A sulfur antisite on the selenium site (S_Se) in orthorhombic Cd₃SeS₂ (#43) was studied in DD-RSH-CAM (remark: further charges may be stable), where its (0/2+) CTL above the VBM equals 0.00 eV and its (0/2+) CTL below the CBM equals 2.42 eV.